With r2SCAN+U, we obtain for In3CrF6 in R-3, rhombohedral a D_calc of 5.15 g/cm^3 and an energy above the convex hull of competing phases of 20 meV atom⁻¹.
Calculations on CuCr2S4 in Fd-3m, cubic with DFT (r2SCAN) yield an ε″ (interband, 3 eV) of 7.5 and an ε″ (interband, 5 eV) of 4.5.
With hybrid DFT (HSE06), we obtain for K27Li5Si32 in P1, triclinic a calculated minimum direct energy gap of 2.27 eV, a D_calc of 1.70 g/cm^3 and an energy above the convex hull of competing phases of 9 meV atom⁻¹.
With hybrid DFT (HSE06), we obtain for the (010) surface of ScHf3Pt2 in Pmc21 (8.1 Å film) a density of electronic states g(E) within roughly 0.2 eV on either side of the Fermi level of 0.701 states/eV per atom.
Calculations on BaGa2Se4 in Cccm with r2SCAN+rVV10 yield a first-order pressure coefficient of the electronic gap of -31.4 meV/GPa, a calculated ∂Eg/∂(ln V) of 0.99 eV, a calculated direct band gap deformation potential ∂Eg,dir/∂ln V of 0.75 eV and a bulk modulus of 31.6 GPa.
With DFT (r2SCAN), we obtain for BaTa2O3(AsO4)2 in R-3m, rhombohedral an electronic band gap at the r2SCAN level without SOC of 3.32 eV.
Calculations on chalcopyrite CdGeAs2 (at 300 kelvin) with r2SCAN+rVV10 yield a cutoff frequency for 50% of the phonon heat transport of 28 cm⁻¹ and a cutoff frequency for 90% of the phonon heat transport of 91 cm⁻¹.
Calculations on Ni3Te2Se4 in C2/m, monoclinic with DFT (r2SCAN) yield a ΔHf of -0.27 eV per atom.
With DFT (r2SCAN), we obtain for BeP2 in C2/c a root-mean-square displacement of Be along one axis at 298 K of 0.081 Å and a root-mean-square displacement of P along one axis at 298 K of 0.070 Å.
Calculations on hydrogen at an interstitial site in Zn3Te2Se in Cc, monoclinic with hybrid DFT (HSE06) yield a (+/-) thermodynamic transition level above the valence band edge of 1.17 eV and a (+/-) thermodynamic transition level below the conduction band edge of 1.06 eV.
With hybrid DFT (HSE06), we obtain for ilmenite-type ZnGeO3 an atomic volume of 9.9 Å3/atom.
With r2SCAN+rVV10 shifted to the HSE06 gap, we obtain for LiBaDyTe3 in Cmcm, orthorhombic a n (E ∥ a, λ = 589 nm) of 3.20, a refractive index for 589 nm light polarised parallel to the b-axis of 2.89 and a refractive index nc at 589 nm of 2.93.
With MGGAC, we obtain for MnAl2Ga in P6_3/mmc, hexagonal (up-down-up-down spin configuration) a magnetization M of 0.00 μ_B/atom.
With DFT (r2SCAN), we obtain for Pt5S4 in P21/c a N(EF) with SOC of 0.31 per eV per atom and a cohesive energy Ec including the spin-orbit interaction of 4.56 eV per atom.
Calculations on Cs2Co3F8 in C2/m, monoclinic with r2SCAN+U yield a ΔHf of -2.54 eV per atom.
With r2SCAN+D3(BJ), we obtain for Mo3SSe4Te in Cm, monoclinic ((100) plane strained biaxially by -3.6%) an atomic volume of 20.1 Å3/atom.
With DFT (r2SCAN), we obtain for Cs2Ge2Si2O9 in P-3 a D_calc of 3.57 g/cm^3, an energy above the convex hull of competing phases of 64 meV atom⁻¹ and an E_coh of 5.26 eV per atom.
With DFT-PBEsol, we obtain for Sc5Co4Si10 in P4/mbm, tetragonal a Drude plasma frequency in the a direction of 1.9 eV and a plasma frequency ωp along c of 4.3 eV.
With DFT (r2SCAN), we obtain for MgRh2B in Pmma, orthorhombic an absorption cross section per unit volume of a small sphere in water from 400 to 700 nm of 19 μm²/μm³ and an absorption cross section per unit volume of a small sphere in water from 700 to 1350 nm of 6.9 μm²/μm³.
Calculations on Ba3Pt4As4 in Immm, orthorhombic with DFT (r2SCAN) yield an ε″ (interband, 0.5 eV) of 36, an ε″ (interband, 0.75 eV) of 25, an ε″ (interband, 1 eV) of 23, an ε″ (interband, 1.25 eV) of 20, an ε″ (interband, 1.5 eV) of 17 and an ε″ (interband, 2 eV) of 11.
Calculations on NiAs-type CrSe with MACE-MPA-0 (machine-learned potential) (remark: not the ground state) yield a wavenumber of the lowest-lying optical phonon at the Brillouin zone centre (negative if imaginary) of 109.0 cm⁻¹.
With DFT (r2SCAN), we obtain for LuYO2(O2) in Cm, monoclinic (remark: signs depend on the cell's orientation) a piezoelectric stress coefficient e11 of -0.17 C/m2, a piezoelectric stress coefficient e12 of 0.10 C/m2, a piezoelectric stress coefficient e13 of -0.02 C/m2, a piezoelectric stress coefficient e15 of -0.07 C/m2, a piezoelectric stress coefficient e24 of 0.04 C/m2 and a piezoelectric stress coefficient e26 of 0.06 C/m2.
With r2SCAN+D3(BJ), we obtain for Ba5TeSe4 in Immm, orthorhombic a one-third of the trace of the high-frequency dielectric tensor of 4.885 and an orientationally averaged refractive index in the long-wavelength limit of 2.210.
With BEEF-vdW, we obtain for Ti4NiPd in P4/mmm, tetragonal a density of electronic states g(E) within roughly 0.4 eV on either side of the Fermi level of 0.885 states/eV per atom.